Computed values

## trigonal In$_{2}$S$_{3}$
r2SCAN+rVV10 results
m$_{e}$* (∥ ab): 0.28 m_e
electron effective mass along the c axis: 0.43 m_e

## Cs2SiB4O9 (space group C2)
r2SCAN results
effective mass m$_{n}$* for electrons 11° away from the c axis: 0.54 m_e
electron effective mass perpendicular to that direction: 0.66 m_e

## Sr$_{2}$Pt$_{3}$O$_{8}$ (space group R-3m)
r2SCAN results
m$_{e}$* (∥ ab): 2.3 m_e
electron effective mass along the c axis: 2.0 m_e

## MnTaVO$_{6}$ (space group P-31c)
r2SCAN+U results
m$_{e}$* (∥ ab): 4.0 m_e
electron effective mass along the c axis: 44 m_e

## MgZn$_{3}$S$_{4}$ (space group Pm)
r2SCAN results
effective mass of electrons along the crystallographic b axis: 0.22 m_e
electron effective mass at 19° from the normal to the ab plane: 0.22 m_e
electron m* at 19° relative to the a axis: 0.23 m_e

## C8H12CdN8O4 (space group P21/c)
r2SCAN+rVV10 results
electron m* at 2° relative to the a axis: 1.8 m_e
electron effective mass at 2° from the normal to the ab plane: 7.2 m_e
effective mass of electrons along the crystallographic b axis: 22 m_e

## HgAlTeI (space group P3m1)
r2SCAN+rVV10 results
m$_{e}$* (∥ ab): 0.27 m_e
electron effective mass along the c axis: 0.53 m_e

## ZnBeTe$_{2}$ (space group Pna2$_{1}$)
r2SCAN+rVV10 results
effective mass of electrons along the crystallographic b axis: 0.25 m_e
electron effective mass along the c axis: 0.68 m_e
electron mass parallel to the a-axis: 1.1 m_e

## MnPS$_{4}$ (space group P-1)
r2SCAN+rVV10 results
electron m* at 20° relative to the a axis: 0.45 m_e
electron effective mass along a direction 19° from [111]: 0.81 m_e
electron effective mass along a direction 23° from [01−1]: 5.2 m_e

## BaSF (space group C2/m)
r2SCAN results
CB effective mass m$_{e}$* at 9° from the a* direction: 1.3 m_e
effective mass m$_{n}$* for electrons 9° away from the c axis: 2.6 m_e
effective mass of electrons along the crystallographic b axis: 5.2 m_e

## C$_{8}$H$_{11}$ClN$_{4}$S (space group P-1)
r2SCAN+rVV10 results
electron effective mass along a direction 12° from [1−1−1]: 5.3 m_e
electron effective mass along a direction 11° from [101]: 9.7 m_e

## KNbSi$_{2}$O$_{7}$ (space group P4bm)
r2SCAN results
m$_{e}$* (∥ ab): 1.1 m_e
electron effective mass along the c axis: 35 m_e

## CsTm$_{5}$Te$_{8}$ (space group C2/m)
r2SCAN+rVV10 results
effective mass of electrons along the crystallographic b axis: 0.20 m_e
electron effective mass at 25° from the normal to the ab plane: 0.90 m_e
electron effective mass along a direction 3° from [10−1]: 1.3 m_e

## CsICl$_{3}$ (space group I4/mmm)
r2SCAN+rVV10 results
m$_{e}$* (∥ ab): 0.35 m_e
electron effective mass along the c axis: 50 m_e

## Na2Al2TeS3 (space group C2)
r2SCAN+rVV10 results
effective mass of electrons normal to the (100) plane: 0.26 m_e
effective mass of electrons along the crystallographic b axis: 0.35 m_e
electron effective mass along the c axis: 0.47 m_e

## RbSc$_{5}$Te$_{8}$ (space group C2/m)
r2SCAN+rVV10 results
effective mass of electrons along the crystallographic b axis: 0.50 m_e
electron m* at 6° relative to the a axis: 0.79 m_e
electron effective mass at 6° from the normal to the ab plane: 1.7 m_e